Calculated properties

Within r2SCAN meta-GGA, Cr2Co3Zn (P4/mmm) is found to have a conventional cell volume (6 atoms) of 68.40 Å³.

MgTa2Pt9 (P4/mmm) was studied in r2SCAN meta-GGA, where its conventional cell volume equals 186.2 Å³ and its number of formula units Z equals 1.

PdNi3Ag2Sn2 (Pm) was studied in DFT (PBEsol), where its conventional cell volume (8 atoms) equals 118.7 Å³.

Cd5ZnO6 (Amm2) was studied in MACE-MPA-0 (machine-learned potential), where its conventional cell volume (24 atoms) equals 368.4 Å³.